Computed values

1. Sc3AsSe2 (Immm): r²SCAN field gradient Vzz (As) 2.42 ×10²¹ V/m², field gradient's asymmetry (As) 0.21, quadrupole coupling size (As) 18.2 MHz, highest NQR line (As) 9.17 MHz, field gradient Vzz (Se) -1.77 ×10²¹ V/m², field gradient's asymmetry (Se) 0.33
2. orthorhombic ordered Sr₀.₇₅Ca₀.₂₅Te (#65): r2SCAN+rVV10 field gradient Vzz (Ca) 0.093 ×10²¹ V/m², field gradient's asymmetry (Ca) 0.45, quadrupole coupling size (Ca) 0.091 MHz, highest NQR line (Ca) 0.019 MHz
3. orthorhombic La-Mg-Al compound LaMg₄Al₂ (#65): r²SCAN field gradient Vzz (La) 6.31 ×10²¹ V/m², field gradient's asymmetry (La) 0.07, quadrupole coupling size (La) 31.4 MHz, highest NQR line (La) 6.73 MHz, field gradient Vzz (Al) 0.24 ×10²¹ V/m², field gradient's asymmetry (Al) 0.46
4. rhombohedral Sr₂Pt₆BSb (#166): r²SCAN field gradient Vzz (Sr) 2.09 ×10²¹ V/m², field gradient's asymmetry (Sr) 0.00, quadrupole coupling size (Sr) 15.4 MHz, highest NQR line (Sr) 2.56 MHz, field gradient Vzz (Sb) -11.3 ×10²¹ V/m²
5. Cu10Zn2Sb4S13 (I-42m): r²SCAN field gradient Vzz (Zn) 9.61 ×10²¹ V/m², field gradient's asymmetry (Zn) 0.33, quadrupole coupling size (Zn) 28.4 MHz, highest NQR line (Zn) 8.33 MHz, field gradient Vzz (Sb) -26.1 ×10²¹ V/m², field gradient's asymmetry (Sb) 0.37
6. orthorhombic gallium sulfide GaS (#58): r²SCAN field gradient Vzz (Ga) -8.35 ×10²¹ V/m², field gradient's asymmetry (Ga) 0.14, quadrupole coupling size (Ga) 34.5 MHz, highest NQR line (Ga) 17.3 MHz, field gradient Vzz (S) -11.4 ×10²¹ V/m², field gradient's asymmetry (S) 0.19
7. Pt4AgBi (F-43m): r²SCAN field gradient Vzz (Ag) 0.00 ×10²¹ V/m², field gradient Vzz (Bi) 0.00 ×10²¹ V/m²
8. trigonal Th₂N₂Se (#164): r²SCAN field gradient Vzz (Th) 7.87 ×10²¹ V/m², field gradient's asymmetry (Th) 0.00, quadrupole coupling size (Th) 592 MHz, highest NQR line (Th) 178 MHz, field gradient Vzz (N) -0.74 ×10²¹ V/m², field gradient's asymmetry (N) 0.00